[TASK] Pb2Sn2MgCdS6 (C2, #5): directionally averaged hole effective mass (harmonic mean) = 0.355 m0